compound, symmetry, method, plasma frequency [eV], rms Fermi velocity [×10⁵ m/s], resistivity times mean free path [×10⁻¹⁶ Ω m²], lowest plasma frequency [eV], highest plasma frequency [eV], resistivity times mean free path along best axis [×10⁻¹⁶ Ω m²]
Ba₆Ge₂I₃Cl, #12, r2SCAN+rVV10, 0.39, 1.52, 547, 0.07, 0.55, 268
SrAg₃As₂, #12, r²SCAN, 2.27, 4.29, 46.9, 1.37, 2.78, 34.9